Calculated properties

[r2SCAN+D3(BJ)] CdHg5O6 in P-1: unit-cell volume = 186.5 Å³, number of formula units Z = 1
[r2SCAN+U] V2OF5 in P1: unit cell volume = 301.0 Å³, number of formula units Z = 3, volume per atom = 12.54 Å³
[DFT-PBE] LuScInN3 in Imm2: conventional cell volume (Z = 2) = 153.5 Å³
[PBE0-1/3] calcium scandate (CaSc2O4) in Cmcm: unit-cell volume = 328.7 Å³, number of atoms in the cell = 28